PET-OMAD-S+D3(BJ) (machine-learned potential) run on C6H12Se2 in P-1 finished: cell volume (Z = 2) = 386.9 Å³
EAM (force field) run on CoPtCu in P3m1 finished: unit cell volume (Z = 1) = 37.27 Å³, volume per atom = 12.42 Å³
r2SCAN run on ScPt5Ga2 in P4/mmm finished: volume of the conventional unit cell = 122.0 Å³, number of atoms in the cell = 8
r2SCAN run on GaIrMn in P-62m finished: unit-cell volume = 130.7 Å³, number of atoms in the cell = 9
PBEsol run on ZnMg5O6 in C2/m finished: unit cell volume (24 atoms) = 225.6 Å³
r2SCAN run on Ag6La2Sr in P6/mmm finished: unit cell volume (9 atoms) = 227.5 Å³
r²SCANh run on HgTiO3 in R-3c finished: volume of the unit cell (hexagonal axes, 30 atoms) = 339.0 Å³
r²SCAN+rVV10 run on Fe2PdS4 in Cmmm finished: volume of the unit cell = 1213 Å³, number of atoms in the cell = 70, volume per atom = 17.33 Å³